Calculated properties

Crystal	Space group	Method	Reflectance at a wavelength of 450 nm [%]	Reflectance at a wavelength of 550 nm [%]	Reflectance at a wavelength of 633 nm [%]	Reflectance at a wavelength of 650 nm [%]
NbCu2	P6/mmm, No. 191	r²SCAN	64	65	66	66
Y2Cu3	Cmcm, No. 63	r²SCAN	41	66	73	74
Mg6IrIn2	Immm, No. 71	r²SCAN	67	63	59	58
Nb5Rh4Pd	P4/mmm	r²SCAN	59	64	62	62
Sc2AgSn4	I4/mmm, No. 139	r²SCAN	58	62	61	61
La3Cu4P4O2	I4/mmm, No. 139	r²SCAN	46	42	34	33
CrPt6Ga	P4/mmm, No. 123	r²SCAN	62	59	61	61
Pr5Co2B6	R-3m, No. 166	r²SCAN	57	57	54	53
Ni2RuIr	I-4m2, No. 119	r²SCAN	74	76	77	77
Hf3In	Pm-3m, No. 221	r²SCAN	53	57	66	67
Y3Mg3PdAg2	P-62m, No. 189	r²SCAN	48	66	67	67
La2Ag4Zn3In	P-4m2, No. 115	r²SCAN	50	61	64	65
CaTiPd2	P4/mmm, No. 123	r²SCAN	38	53	60	60
Mg3Rh3In	R-3m, No. 166	r²SCAN	56	59	59	59
Sc3ZrRu	C2/m, No. 12	r²SCAN	49	52	54	54
BaIr6In12	R-3m, No. 166	r²SCAN	46	51	53	53
Cu3SiSe2S2	C2, No. 5	r²SCAN	24	17	13	12
Y4GaGeTe2	P2/m, No. 10	r2SCAN+rVV10	33	32	33	34
SrIrIn5	P4/mmm, No. 123	r²SCAN	61	63	62	63
Pt5GeSi	P4/mmm, No. 123	r²SCAN	63	64	65	65
Y2Zn3Sn3	Pmmm, No. 47	r²SCAN	67	69	69	68
Au2InBi2	P63/mmc	r2SCAN+rVV10	64	67	71	72
Cu5Zn2Ga2	C2/m, No. 12	r²SCAN	55	62	73	75
MgNb3S6	P6322	r²SCAN	38	36	33	32
Sc6Ru5Ge	Immm	r²SCAN	40	46	47	49
Sc8SiSe4S3	R-3m	r²SCAN	26	31	31	33
Mg3Rh2Si	Fd-3m	r²SCAN	58	52	57	56
Y12Pd6Bi	Im-3	r²SCAN	50	51	49	50
Mg14ZnAl	Amm2, No. 38	r²SCAN	91	90	90	90
Sc2Ni3Rh	R-3m	r²SCAN	59	64	66	66
V2CrRh	P4/mmm	r²SCAN	59	57	59	59
CaIr2SiAs	P4/nmm	r²SCAN	44	53	54	53